Computed values

Q: What does HSE06+D3 give for HfS3 (space group Cmcm)?
A: The unit cell volume is 335.2 Å³, the number of formula units Z is 4 and the volume per atom is 20.95 Å³.

Q: What does PBEsol give for cubic AuNi₂Ti (space group Fm3̄m, cubic)?
A: The volume of the unit cell is 209.4 Å³, the number of formula units Z is 4 and the volume per atom is 13.09 Å³.

Task: estimate the r2SCAN result for tetragonal Hg₄Cu₁₁Si₅Te₂₀ (space group I4̄2m, tetragonal).
Answer: conventional cell volume (80 atoms) 2202 Å³ and volume per atom 27.53 Å³

Task: estimate the r²SCAN+rVV10 result for monoclinic MoNb₂Te₄ (space group P2₁/m, monoclinic).
Answer: unit cell volume (Z = 2) 362.5 Å³